Computed values

When Cs2SnS2O8 (space group R-3m) is calculated with DFT-LDA, the unit cell volume (hexagonal axes) is 595.5 Å³ and the number of atoms in the cell is 39. When BaTa4C6 (space group P4/mmm) is calculated with CHGNet 0.3.0 (machine-learned potential), the unit cell volume (Z = 1) is 167.2 Å³. When Sr3Ga2SnPb (space group Imm2) is calculated with PET-OMAD-S (machine-learned potential), the unit cell volume (Z = 2) is 427.4 Å³. We ran r2SCAN meta-GGA on PtCu2Te6 (space group P-31m) and found that its unit cell volume is 218.5 Å³ and its number of atoms in the cell is 9. When WNi2Si3 (space group Pmc21) is calculated with r2SCAN meta-GGA, the unit cell volume (Z = 2) is 153.6 Å³ and the volume per atom is 12.80 Å³. When TiPt3SSe7 (space group Pm) is calculated with r2SCAN+D3(BJ), the unit cell volume (12 atoms) is 256.7 Å³ and the volume per atom is 21.39 Å³. When KCuAl2Te4 (space group C2/c) is calculated with r2SCAN meta-GGA, the unit cell volume (Z = 16) is 4407 Å³ and the volume per atom is 34.43 Å³. We ran SevenNet-l3i5+D3(BJ) (machine-learned potential) on Ba2HfPbO6 (space group P4/mmm) and found that its unit cell volume is 153.4 Å³ and its number of atoms in the cell is 10.